Compound, Space group, Method, Energy offset between the first and second valence bands [eV]
PrHI2, R3m, r2SCAN+rVV10, 0.40